Simulation summary

At the r2SCAN meta-GGA level, Sc₈SiTe₄Se₃ (space group R3̄m) shows an electron occupation of the 5p subshell per tellurium atom of 4.7, a normalized first moment of the occupied Te 5p projected density of states about EF of -4.10 eV, an electron occupation of the 4p subshell per selenium atom of 4.7 and a normalized first moment of the occupied Se 4p projected density of states about EF of -5.24 eV.
According to BSE on r²SCAN, MgAl(BO₃)(CO₃) (space group P2/c) has a X-ray linear dichroism (XLD) at the boron K edge of 28.50 Mb.
At the r²SCAN+U level, Na₄Ni₇(PO₄)₆ (space group Cm) shows a calculated minimum direct energy gap of 3.53 eV.
According to r²SCAN+U, TlSr₃NiO₆ (space group C2/c) has a Ni–O nearest-neighbor distance of 1.92 Å, a Tl–O nearest-neighbor distance of 2.21 Å and a Sr–O nearest-neighbor distance of 2.52 Å.
According to r²SCAN shifted to the HSE06 gap, SrNpZrO6 (space group P-31c) has a n∞ of 1.96, a clamped-ion dielectric permittivity ε(∞) of 3.84, an index of refraction n for 589 nm light of 2.00, a birefringence in the long-wavelength limit of 0.187, an optical birefringence at 589 nm of 0.205 and a reciprocal dispersive power of 31.
According to r²SCAN+U, CdCrPuO₆ (space group P3̄1c) has a fully spin-polarised energy range at the top of the valence band of 1.08 eV and a width of the fully spin-polarized energy window above the CBM of 0.47 eV.
According to r2SCAN meta-GGA, Hg2Os2O7 (space group Fd-3m) has a shear modulus G of 86.3 GPa, an elastic modulus of 225 GPa, a lateral contraction ratio ν of 0.30, a volumetric mass density of 10.9 g/cc, a K of 192 GPa and a universal elastic anisotropy index of 0.15.
At the PBEsol+SOC level, FeAuBi3 (space group P21/m) shows a maximum local spin moment of 2.222 μ_B and a largest magnitude of the atomic orbital moment μL of 0.228 μ_B.
According to r²SCAN+rVV10, zirconium (0001) on a tin dioxide (110) substrate (remark: this method failed its lab check) has an ideal work of separation of 3.34 J/m2, an adhesion work (no more than twice the surface energy of the metal) of 3.34 J/m2 and a Young contact angle θY of 44 deg.
At the r2SCAN meta-GGA level, Mg₈AgZn₂ (space group C2/m) shows an ε2 at 0.5 eV excluding the intraband (Drude) term of 103, an ε2 at 0.75 eV excluding the intraband (Drude) term of 59, an ε2 at 1 eV excluding the intraband (Drude) term of 55, an ε2 at 1.25 eV excluding the intraband (Drude) term of 58, an ε2 at 1.5 eV excluding the intraband (Drude) term of 46 and an ε2 at 2 eV excluding the intraband (Drude) term of 19.
At the PET-OMat-S (machine-learned potential) level, CrWP₈ (space group C2) shows a GH of 77.22 GPa, a Young's modulus (Voigt–Reuss–Hill average) of 191.2 GPa, a Poisson's ratio from the Hill-averaged bulk and shear moduli of 0.238, a polycrystalline longitudinal elastic wave velocity vl of 6.618 km s⁻¹, a transverse sound velocity vt of the polycrystalline aggregate of 3.881 km s⁻¹ and a ΘD (elastic) of 512.0 K.
At the HSE06 + spin-orbit coupling level, indium(II) sulfide (space group I4/mmm) shows an undoped conductivity σ along lattice vector a divided by scattering time τ at 300 K of 1.4e-05 ×10¹⁸ per Ω m s, an undoped conductivity σ along lattice vector a divided by scattering time τ at 600 K of 0.017 ×10¹⁸ per Ω m s, an undoped conductivity σ along lattice vector a divided by scattering time τ at 900 K of 0.25 ×10¹⁸ per Ω m s, an intrinsic c-axis conductivity per unit relaxation time (σc/τ) at T = 300 K of 2.1e-05 ×10¹⁸ per Ω m s, an intrinsic c-axis conductivity per unit relaxation time (σc/τ) at T = 600 K of 0.026 ×10¹⁸ per Ω m s and an intrinsic c-axis conductivity per unit relaxation time (σc/τ) at T = 900 K of 0.36 ×10¹⁸ per Ω m s.
At the r²SCAN+rVV10 level, Ba₂CaPd₃Sb₄ (space group P4̄m2) shows a Pd–Sb nearest-neighbor distance of 2.71 Å, a Ca–Sb nearest-neighbor distance of 2.98 Å and a Ba–Sb nearest-neighbor distance of 3.60 Å.
At the PET-OMAD-S (machine-learned potential) level, In₂ZnTe₂ (space group P2₁/m) shows a frequency of the lowest Γ-point optical mode (negative values denote imaginary frequencies) of 28.56 1/cm.
At the r²SCAN+rVV10 level, C₇H₄ClFO (space group P2₁/c) shows an electric field gradient Vzz at O of -13.7 ×10²¹ V/m², an asymmetry parameter of the electric field gradient at O of 0.20, an O quadrupolar coupling magnitude of 8.50 MHz, a highest ν_NQR(O) of 2.53 MHz, an electric field gradient Vzz at Cl of 28.9 ×10²¹ V/m² and an asymmetry parameter of the electric field gradient at Cl of 0.28.
According to HSE06 hybrid DFT, NiCuAl₂ (space group P6̄m2) (remark: without LO-TO splitting) has a maximum zone-center phonon frequency (no LO-TO splitting) of 338 1/cm.
According to r²SCAN+rVV10 with HSE06 band edges, the silver indium sulfide (101) [I4̄2d]/alumina (011̄2) [R3̄c] heterointerface has a VBM of AgInS₂ relative to Al₂O₃ of 2.69 eV and a CBM of AgInS₂ relative to Al₂O₃ of -4.05 eV.
According to r²SCAN+rVV10, NbRu (111) [P4/mmm] on LaAsTe (001) [Pnma] has a minimum interfacial distance of 2.72 Å and an interfacial dipole energy of 0.73 eV.
According to r²SCAN+rVV10 with HSE06 band edges, P-3m1 Sm2O2S(0001) on P63/mmc MoTe2(0001) (remark: 4f levels left out) has a VBM of Sm₂O₂S relative to MoTe₂ of -0.686 eV and a CBM of Sm₂O₂S relative to MoTe₂ of 2.04 eV.
According to r²SCAN+U, KMnCl3·2H2O (space group P-1) has a magnetic moment per atom of 0.45 μB/atom.
According to PET-OMat-S (machine-learned potential), Fe₂Ga₃ (space group P3̄m1) has a mean atomic volume of 14.9 Å³ per atom.
According to r2SCAN meta-GGA, MgHf₂Rh₂ (space group P4/mbm) has a formation enthalpy of -0.69 eV/atom.
At the HSE06 hybrid DFT level, a vanadium atom occupying a Ni lattice site in Ni₂In₃ (space group P3̄m1) (1 in 12) (remark: doubtful) shows a net μ_spin per cell of 3.124 μ_B.
At the r²SCAN+U level, MnNbMoO₆ (space group P4₂nm) shows a hull distance of 52 meV/atom and a volumetric mass density of 5.42 g/cc.
According to Stillinger-Weber (force field), Zn₃S₂Te (space group I4̄m2) has a K0 of 90 GPa.
According to r2SCAN meta-GGA, Cu₃Al (space group Pm3̄n) has a g(EF) of 0.29 per eV per atom.
At the MS-PBEl level, a neutral Zn_{Mg} center (next to 8 Mg and 4 Zn) in Mg₅ZnIn₂ (space group C2/m) (32-atom cell) shows a N(E) within ~0.4 eV of EF of 0.370 states/eV per atom.
At the r2SCAN meta-GGA level, Cs2Li2TiO4 (space group P-1) shows a C44 of 23.5 GPa, a C55 of 22.7 GPa, a C66 of 18.9 GPa, a C14 of -3.9 GPa, a C15 of 3.3 GPa and a C16 of 1.1 GPa.
According to r2SCAN meta-GGA, NBT (space group C2/c) has a K0 of 51 GPa.
According to HSE06 hybrid DFT, FrLiI₂ (space group P4/nmm) has a calculated energy gap of 4.40 eV.
According to r²SCAN and r²SCAN+rVV10, BaAg₂GeSeS₃ (space group Cm) has a refractive index n for polarisation along θ = 87° from z, φ = 180° from x of 2.358, a refractive index for light polarized along the b axis of 2.584 and a refractive index n for polarisation along θ = 3° from z, φ = 0° from x of 2.611.
At the PET-OMAD-S (machine-learned potential) level, Mg₂ZrO₄ (space group Imma) shows a K0 of 138 GPa.